First-principles data

compound; symmetry; functional; result
AsGeNb; P4/nmm; r2SCAN; "cell volume (6 atoms) 102.2 Å³; volume per atom 17.04 Å³"
francium calcium chloride Fr2CaCl4; I4/mmm; PET-MAD-S 1.6 (machine-learned potential); cell volume (Z = 2) 523.8 Å³
juangodoyite C2CuNa2O6; -; r2SCAN+U; cell volume (22 atoms) 253.4 Å³
K2MnCl4; Cmce; r2SCAN+U+rVV10; cell volume (28 atoms) 766.6 Å³
monoclinic nickel diphosphide; -; PBEsol; "cell volume 170.5 Å³; number of atoms in the cell 12"
ZrRuRhGa intermetallic; F-43m; PET-OMat-S (machine-learned potential); "cell volume 250.7 Å³; number of formula units Z 4; volume per atom 15.67 Å³"
SeSnTeZn; Pm; r2SCAN; cell volume (Z = 1) 121.9 Å³
erbium copper tin sulfide Er3CuSnS7; P63; r2SCAN+rVV10; "cell volume 493.0 Å³; number of atoms in the cell 24"
YCo4Zn8 intermetallic; I4/mmm; r2SCAN; "cell volume 363.5 Å³; number of formula units Z 2"
titanium tantalum chromium phosphide TiTa6CrP8; Cmm2; PBEsol; "cell volume (Z = 2) 478.1 Å³; volume per atom 14.94 Å³"
GeH2Sr3; Cmcm; HSE06; "cell volume 613.5 Å³; number of formula units Z 4; volume per atom 25.56 Å³"
SiGe; Imm2; PBE; "cell volume 439.2 Å³; number of formula units Z 10"